Computed values

CuPt7 (Fm-3m) / r2SCAN / mass density: 19.95 g/cm^3 / E_hull (compound itself excluded from the hull): -10 meV per atom / cohesive energy of the solid: 5.52 eV atom⁻¹ / DOS at the Fermi level: 1.17 per eV per atom [measured: density = 19.958 g/cm³ (kitagohaite, Ca7Ge type, calculated from X-ray cell)]
VZrCSi (P-3m1) / r2SCAN / mass density: 5.521 g/cm^3 / average nearest-neighbor distance: 2.276 Å / a: 3.163 Å / c-axis lattice parameter: 12.65 Å / average of the 3 shortest interatomic distances from the Zr site: 2.261 Å
Ge2S3 (R-3) / r2SCAN+rVV10 / mass density: 3.29 g/cm^3 / cohesive energy of the solid: 3.82 eV atom⁻¹
Ni3As2 (P-6m2) / r2SCAN+rVV10 / mass density: 8.29 g/cm^3 / cohesive energy of the solid: 4.32 eV atom⁻¹ / DOS at the Fermi level: 0.679 per eV per atom [measured: Ni3As2 (tetragonal): density = 7.86 g/cm³ (273 K)]
PtGeTe (P213) / r2SCAN+rVV10 / mass density: 10.64 g/cm^3 / E_hull (compound itself excluded from the hull): 24 meV per atom / cohesive energy of the solid: 4.71 eV atom⁻¹
Au2PtHf4Si (Amm2) / r2SCAN / mass density: 14.54 g/cm^3 / E_hull (compound itself excluded from the hull): 116 meV per atom / cohesive energy of the solid: 6.05 eV atom⁻¹ / DOS at the Fermi level: 0.72 per eV per atom
a-In0.51Ge0.22Si0.14Zn0.13O1.61 / r2SCAN+rVV10 (remark: a learned potential made the glass) / ρ: 5.52 g/cm^3
AsTe2 (P-3m1) / r2SCAN+D4 / mass density: 6.62 g/cm^3 / E_hull (compound itself excluded from the hull): 92 meV per atom / DOS at the Fermi level: 0.58 per eV per atom
Mg3K2O4 (Ibam) / r2SCAN+U / mass density: 2.59 g/cm^3
a-Mo0.76Fe0.15N0.09 / r2SCAN (remark: a learned potential made the glass) / ρ: 9.456 g/cm^3 / mean number of nearest neighbours: 12.287 / mean nearest-neighbour bond distance: 2.783 Å / formation energy relative to the pure elements: 0.210 eV atom⁻¹
Ti2RuCu (P4/mmm) / r2SCAN / mass density: 7.54 g/cm^3 / E_hull (compound itself excluded from the hull): 78 meV per atom / cohesive energy of the solid: 5.30 eV atom⁻¹ / DOS at the Fermi level: 0.97 per eV per atom
PdPbBr6 (C2/c) / r2SCAN+rVV10 / mass density: 5.64 g/cm^3
NpTl4O5 (I4/m) / r2SCAN+rVV10 / mass density: 10.05 g/cm^3 / E_hull (compound itself excluded from the hull): -40 meV per atom / cohesive energy of the solid: 4.60 eV atom⁻¹
amorphous Si42La35Al23 oxynitride with 14% N / a learned potential / ρ: 4.156 g/cm^3 / atom density: 70.898 atoms/nm³ / mean coordination number (CN) of cations: 5.146
Ir3UB2 (P6/mmm) / r2SCAN / mass density: 17.1 g/cm^3
AlTaP2O12S (Cc) / r2SCAN / mass density: 3.64 g/cm^3